Computed values

Compound; Symmetry; Case; Functional; S_vib (300 K, SCPH, r2SCAN-corrected MLIP) [J/(mol K)]; Dynamical stabilization temperature (SCPH, r2SCAN-corrected potential) [K]; SCPH anharmonicity σ at room temperature excluding zero-point fluctuations (interatomic potential corrected to the r2SCAN level)
β-Cu2BaS2; -; temperature: 300; self-consistent phonons (a learned potential corrected by r2SCAN+rVV10, on DFT's structure as the potential relaxed it when warm); 187.0; 0.0; 0.40
tantalum sulfide TaS; P-6m2, #187; temperature: 300; self-consistent phonons (a learned potential corrected by r2SCAN, on DFT's structure as the potential relaxed it when warm); 58.2; 0.0; 0.20